{"formula": "double perovskite Ca2FeWO6", "sg": "No. 14", "xc": "r2SCAN+U", "volume of the unit cell [Å³]": 236.0, "number of formula units Z": 2, "volume per atom [Å³]": 11.80}